[PBEsol] Cu2AgI2Br2 (Cmm2): cell volume V (Z = 2) = 401.2 Å³
[vdW-DF-cx] GeSi2O6 (C222): unit cell volume (Z = 2) = 264.6 Å³, volume per atom = 14.70 Å³
[rVV10] ZnSnO2 (P4mm): unit-cell volume (4 atoms) = 69.54 Å³
[PBEsol] Al2SrB2O7 (R32): volume of the unit cell (hexagonal axes) = 501.5 Å³, number of formula units Z = 3
[r2SCAN+U] Ni5O8 (R-3m): unit cell volume (hexagonal axes) = 387.3 Å³, number of formula units Z = 3, volume per atom = 9.930 Å³
[MACE-MPA-0 (machine-learned potential)] Mo2NbW (P2/m): volume of the conventional unit cell (Z = 1) = 65.43 Å³
[r2SCAN] Na2SeO4 (Fddd): cell volume (Z = 8) = 768.2 Å³, volume per atom = 13.72 Å³
[rSCAN] Al6La (Pm-3m): unit cell volume (Z = 1) = 219.8 Å³
[SevenNet-l3i5+D3(BJ) (machine-learned potential)] Zn5CdTe6 (Cm): unit cell volume = 705.0 Å³, number of formula units Z = 2
[PET-MAD-S 1.6+D3(BJ) (machine-learned potential)] BaKAs (F-43m): unit cell volume (Z = 4) = 467.1 Å³
[EAM (force field)] CuCo3TiTa (R3m): unit cell volume (hexagonal axes) = 235.4 Å³, number of formula units Z = 3, volume per atom = 13.08 Å³
[PET-MAD-S 1.6 (machine-learned potential)] IrCa4 (I41/amd): unit-cell volume (Z = 4) = 672.2 Å³, volume per atom = 33.61 Å³
[r2SCAN+U] Ni2YF7 (I4122): cell volume = 426.8 Å³, number of atoms in the cell = 40
[r2SCAN] SnHgKF7 (P-31c): volume of the conventional unit cell = 303.6 Å³, number of formula units Z = 2, volume per atom = 15.18 Å³
[PBE+D3(BJ)] AlBiSe3 (R3c): unit-cell volume (hexagonal axes, 30 atoms) = 744.8 Å³, volume per atom = 24.83 Å³
[PET-OMAD-S (machine-learned potential)] Al2CTe (I-42d): unit cell volume = 296.5 Å³, number of atoms in the cell = 16
[PET-OMat-S (machine-learned potential)] NbTaSc2N4 (P3m1): unit cell volume = 176.1 Å³, number of formula units Z = 2
[PBEsol] Ga5Ir2Ba (Immm): cell volume V = 309.5 Å³, number of formula units Z = 2
[PBE] ilmenite-type CdGeO3: volume of the unit cell (hexagonal axes) = 354.6 Å³, number of atoms in the cell = 30
[PET-MAD-S 1.6+D3(BJ) (machine-learned potential)] CdZnCl3Br (P3m1): volume of the conventional unit cell = 142.4 Å³, number of formula units Z = 1, volume per atom = 23.73 Å³
[PBEsol] gray tin (Sn): volume of the conventional unit cell (8 atoms) = 277.5 Å³
[r2SCAN] AgCuAl2S4 (I-4): unit cell volume = 315.8 Å³, number of formula units Z = 2, volume per atom = 19.74 Å³
[HSE06+D3] AlGeSe (R-3m): unit-cell volume (hexagonal axes, Z = 6) = 420.1 Å³
[PBEsol] WSn2O5 (C2/m): unit-cell volume (Z = 4) = 526.6 Å³